DFT results

## Zn3TeSe2 (Cc)
perturbation theory (r²SCAN) results
high-frequency dielectric constant ε∞ used in the AMSET calculation: 6.9

## As₂Se₃ (C2/m), Se_As center, 4i position, fractional coordinates 0.12, 0, 0.43
DD-RSH-CAM results
E_ZPL (electron capture, initial charge +1): 0.53 eV
Franck-Condon shift dFC for capture of an electron by a center of charge +1: 0.58 eV
mean energy of the phonons coupled to electron capture by a center of charge +1: 11 meV
lower-bound Huang-Rhys factor for capture of an electron by the defect with charge +1: 51.4
classical ΔEb for nonradiative electron capture at charge +1: 0.00 eV

## GaBr2I (P-1), at 6 GPa
rVV10 results
min. optical phonon freq. at Γ (imag. as negative): 42.03 cm^-1

## C₁₅H₁₁ClN₄ (P1̄)
r²SCAN+rVV10 results
energy above the convex hull: 283 meV atom⁻¹
crystal binding energy relative to isolated atoms: 5.19 eV per atom
mass per unit volume: 1.55 g cm⁻³

## V₃Te₂Se₄ (Cm)
rev-vdW-DF2 results
calculated band gap: 0.0 eV

## barium strontium tantalum oxide Ba₃SrTa₂O₉ (P3̄m1)
HSE06 results
ion-clamped dielectric constant: 3.90
refraction index: 1.97
refractive index anisotropy (Δn): 0.053
R (below Eg): 0.107
electronic polarisability: 27.4 Å³ per formula unit

## NpSi (Cmcm), (021) surface, ending in Np over Si
r2SCAN results
γ_surf: 1.1 J m-2

## CsTi₂(PO₃F)₂(PO₄)F₂ (P2/c)
r2SCAN results
formation enthalpy: -2.9 eV per atom